a-(Al2O3)0.528(ZrO2)0.425(Nb2O5)0.047
functional: r2SCAN+rVV10
remark: a learned potential made the glass
mass density: 4.09 g cm⁻³